Calculations on B11Co72Fe5Ta12 glass with r2SCAN (remark: a learned potential made the glass) yield a specific heat capacity in the harmonic approximation at 500 K of 0.350 kJ/(kg K) and a specific heat capacity in the harmonic approximation at 600 K of 0.355 kJ/(kg K). Calculations on amorphous As29Si22Ge19Se30 with r2SCAN+rVV10 (remark: a learned potential made the glass) yield a specific heat capacity in the harmonic approximation at 100 K of 0.225 kJ/(kg K), a specific heat capacity in the harmonic approximation at 150 K of 0.283 kJ/(kg K), a specific heat capacity in the harmonic approximation at 200 K of 0.317 kJ/(kg K), a specific heat capacity in the harmonic approximation at 250 K of 0.336 kJ/(kg K), a specific heat capacity in the harmonic approximation at 300 K of 0.348 kJ/(kg K) and a specific heat capacity in the harmonic approximation at 400 K of 0.362 kJ/(kg K). Calculations on Ge43Te57 glass with r2SCAN+rVV10 (remark: a learned potential made the glass) yield a specific heat capacity in the harmonic approximation at 500 K of 0.237 kJ/(kg K) and a specific heat capacity in the harmonic approximation at 600 K of 0.238 kJ/(kg K). Calculations on Y39Zr61 glass with r2SCAN (remark: a learned potential made the glass; some cells are partly ordered) yield a specific heat capacity in the harmonic approximation at 500 K of 0.273 kJ/(kg K) and a specific heat capacity in the harmonic approximation at 600 K of 0.274 kJ/(kg K). Calculations on Ti0.9Ge0.1O2 glass with r2SCAN+rVV10 (remark: a learned potential made the glass) yield a specific heat capacity in the harmonic approximation at 500 K of 0.795 kJ/(kg K) and a specific heat capacity in the harmonic approximation at 600 K of 0.826 kJ/(kg K). Calculations on Al0.8La0.2O1.5 glass with r2SCAN+rVV10 (remark: a learned potential made the glass) yield a specific heat capacity in the harmonic approximation at 500 K of 0.723 kJ/(kg K) and a specific heat capacity in the harmonic approximation at 600 K of 0.757 kJ/(kg K). With r2SCAN+rVV10, we obtain for Ge30Sb19Sn12Te39 glass (remark: a learned potential made the glass) a specific heat capacity in the harmonic approximation at 500 K of 0.227 kJ/(kg K) and a specific heat capacity in the harmonic approximation at 600 K of 0.227 kJ/(kg K). Calculations on Si0.9Y0.1OxNy glass (N/(N+O) = 0.48) with r2SCAN+rVV10 (remark: a learned potential made the glass) yield a specific heat capacity in the harmonic approximation at 100 K of 0.197 kJ/(kg K), a specific heat capacity in the harmonic approximation at 150 K of 0.335 kJ/(kg K), a specific heat capacity in the harmonic approximation at 200 K of 0.457 kJ/(kg K), a specific heat capacity in the harmonic approximation at 250 K of 0.562 kJ/(kg K), a specific heat capacity in the harmonic approximation at 300 K of 0.650 kJ/(kg K) and a specific heat capacity in the harmonic approximation at 400 K of 0.783 kJ/(kg K). Calculations on amorphous Ni55Co34Ta11 with r2SCAN (remark: a learned potential made the glass; some cells are partly ordered) yield a specific heat capacity in the harmonic approximation at 500 K of 0.334 kJ/(kg K) and a specific heat capacity in the harmonic approximation at 600 K of 0.337 kJ/(kg K). With r2SCAN+rVV10, we obtain for Al0.5Si0.5OxNy glass (N/(N+O) = 0.38) (remark: a learned potential made the glass) a specific heat capacity in the harmonic approximation at 500 K of 0.985 kJ/(kg K) and a specific heat capacity in the harmonic approximation at 600 K of 1.05 kJ/(kg K). With r2SCAN, we obtain for amorphous Fe66Co20Y14 (remark: a learned potential made the glass) a specific heat capacity in the harmonic approximation at 500 K of 0.398 kJ/(kg K) and a specific heat capacity in the harmonic approximation at 600 K of 0.401 kJ/(kg K). With r2SCAN+rVV10, we obtain for Sn0.71Si0.29O2 glass (remark: a learned potential made the glass) a specific heat capacity in the harmonic approximation at 100 K of 0.174 kJ/(kg K), a specific heat capacity in the harmonic approximation at 150 K of 0.260 kJ/(kg K), a specific heat capacity in the harmonic approximation at 200 K of 0.329 kJ/(kg K), a specific heat capacity in the harmonic approximation at 250 K of 0.382 kJ/(kg K), a specific heat capacity in the harmonic approximation at 300 K of 0.424 kJ/(kg K) and a specific heat capacity in the harmonic approximation at 400 K of 0.481 kJ/(kg K). Calculations on Cu67W33 glass with r2SCAN (remark: a learned potential made the glass; the alloy has partly unmixed; some cells are partly ordered) yield a specific heat capacity in the harmonic approximation at 500 K of 0.237 kJ/(kg K) and a specific heat capacity in the harmonic approximation at 600 K of 0.238 kJ/(kg K). With r2SCAN+rVV10, we obtain for B0.37N0.31C0.27H0.05 glass (density 2.925 g/cm³) (remark: a learned potential made the glass; the glass is under strong stress) a specific heat capacity in the harmonic approximation at 100 K of 0.0960 kJ/(kg K), a specific heat capacity in the harmonic approximation at 150 K of 0.243 kJ/(kg K), a specific heat capacity in the harmonic approximation at 200 K of 0.424 kJ/(kg K), a specific heat capacity in the harmonic approximation at 250 K of 0.612 kJ/(kg K), a specific heat capacity in the harmonic approximation at 300 K of 0.794 kJ/(kg K) and a specific heat capacity in the harmonic approximation at 400 K of 1.11 kJ/(kg K). With r2SCAN+rVV10, we obtain for Hf0.87Ta0.13O2.065 glass (remark: a learned potential made the glass) a specific heat capacity in the harmonic approximation at 100 K of 0.116 kJ/(kg K), a specific heat capacity in the harmonic approximation at 150 K of 0.171 kJ/(kg K), a specific heat capacity in the harmonic approximation at 200 K of 0.215 kJ/(kg K), a specific heat capacity in the harmonic approximation at 250 K of 0.248 kJ/(kg K), a specific heat capacity in the harmonic approximation at 300 K of 0.272 kJ/(kg K) and a specific heat capacity in the harmonic approximation at 400 K of 0.303 kJ/(kg K). With r2SCAN, we obtain for B14Co81W5 glass (remark: a learned potential made the glass) a specific heat capacity in the harmonic approximation at 500 K of 0.407 kJ/(kg K) and a specific heat capacity in the harmonic approximation at 600 K of 0.413 kJ/(kg K).